Simulation summary

crystal & symmetry & theory & cell volume V (40 atoms) [Å³] \\
\hline
Ra2AmWO6 & No. 225 & r2SCAN+U & 644.8 \\